Computed values

Q: What does HSE06 give for a vacant oxygen site in Si₃₆.₃₆O₄₅.₄₅N₁₈.₁₈ glass (mean over sites) (remark: this method missed its lab check in oxides; a learned potential made the glass; HSE06 spreads holes too much in silica)?
A: The vertical trap level above the valence band edge for q = -2 → -1 is 1.74 eV and the vertical defect level below E_c, charge state -2 to -1 is 3.74 eV.

Q: What does r2SCAN give for YScNi2Zn (Imm2)?
A: The average Bader volume of Y is 15.4 Å^3, the average Bader volume of Sc is 12.2 Å^3, the average Bader volume of Ni is 19.4 Å^3 and the average Bader volume of Zn is 18.5 Å^3.

Task: estimate the r²SCAN+rVV10 with HSE06 band edges result for tetragonal Ba₂OTe(001)/orthorhombic BaSiO₃(001).
Answer: valence band offset (film relative to the substrate) 2.65 eV and conduction band offset (film relative to the substrate) -1.39 eV

Task: estimate the r2SCAN result for SrRu₂O₆ (P6₃/mcm, #193).
Answer: phonon free energy at 50 K 67 meV atom⁻¹, phonon free energy at 100 K 65 meV atom⁻¹, phonon free energy at 200 K 56 meV atom⁻¹, phonon free energy at 298 K 39 meV atom⁻¹, phonon free energy at 600 K -48 meV atom⁻¹ and phonon free energy at 1000 K -218 meV atom⁻¹